Calculated properties

| Formula | Space group | Functional | Volume of the conventional unit cell (20 atoms) [Å³] |
|---|---|---|---|
| orthorhombic NiFe3O6 | #65 | r2SCAN meta-GGA | 205.3 |